DFT results

We ran r2SCAN on the (001) surface of BaV2O6 (C222) and found that its specific surface energy is 0.56 J/m^2.